At the DFT-PBEsol level, the (110) surface of CoMn4Ti5 in P4/mmm, #123 (film thickness 8.3 Å) (remark: doubtful) shows a spin polarisation of the electronic states near the Fermi level of -34.54 %. At the MS1 level, KLaFe2O6 in P4/mmm (remark: doubtful) shows a spin polarisation of the electronic states near the Fermi level of -23.02 %. According to rVV10, neutral Cu_i in WOI3 in P4_2/mnm, #136 (periodic cell with 40 atoms) (remark: doubtful: the run may have ended in a false, metastable or unconverged electronic or spin state) has a spin polarisation of the electronic states near the Fermi level of 17.93 % and a total spin moment per cell of 6.895 μ_B. At the BLYP level, In2Cu2Co in P3m1, #156 (P = 4 GPa) (remark: doubtful) shows a spin polarisation of the electronic states near the Fermi level of -25.24 % and a maximum atom-resolved spin moment of 0.495 μ_B. According to DFT-PBEsol, Cu5NiRh4 in P3m1, #156 has a spin polarisation of the electronic states near the Fermi level of -13.42 % and a maximum atom-resolved spin moment of 0.641 μ_B. At the vdW-DF2 level, the (110) surface of MnCrVTi in P4mm, #99 (film thickness 6.1 Å) (remark: doubtful) shows a spin polarisation of the electronic states near the Fermi level of -19.45 % and a maximum atom-resolved spin moment of 2.416 μ_B.